Formula & Symmetry & Functional & Remark & E$_{form}$ [eV per atom] \\
\hline
Y$_{2}$NbB$_{6}$ & P6/mmm & DFT-r2SCAN & - & -0.7 \\
KBa$_{2}$CrNbReO$_{9}$ & P6$_{3}$mc & DFT-r2SCAN & - & -2.6 \\
C6H5Ag2BrO5S & P21/c & r²SCAN+rVV10 & - & -0.4 \\
Nb$_{2}$BC & Cmcm & r²SCAN+rVV10 & - & -0.8 \\
CaScSe$_{2}$ & P4/nmm & vdW-DF-cx & doubtful: it includes the strain energy of another functional's geometry & -1.9 \\
NdZnAsO & P4/nmm & DFT-HSE06 & - & -1.9 \\
gamma-Nb4N3 & I4/mmm & PET-MAD-S 1.6 (machine-learned potential) & - & -1.2 \\
YMgSn & I4/mmm & DFT-r2SCAN & - & -0.7 \\